DFT results

r2SCAN meta-GGA predicts that Ca2InGa2Si3O12F in P21/m has a magnetic moment of 0.00 μB per formula unit. r2SCAN meta-GGA gives CrMn$_{3}$As$_{4}$ in P2/m a net moment of 14.27 μB/formula unit. r2SCAN meta-GGA gives Ba$_{2}$PbBiO$_{6}$ in R$\bar{3}$ a magnetic moment per formula unit of 0.00 μB. r²SCAN+U predicts that CaLa$_{2}$MoO$_{6}$ in P2$_{1}$/c has a net magnetisation of 0.00 μB per formula unit.